First-principles data

## Ti₃CPN [P-3m1, no. 164]
r2SCAN results
remark: metallic, and in good metals electrons carry most of the heat
bulk over shear modulus: 1.46
longitudinal sound speed: 9.35 km/s
transverse sound speed: 5.60 km/s
mean sound speed: 6.20 km/s
Debye temperature: 818 K
minimum lattice thermal conductivity: 2.2 W/(m K)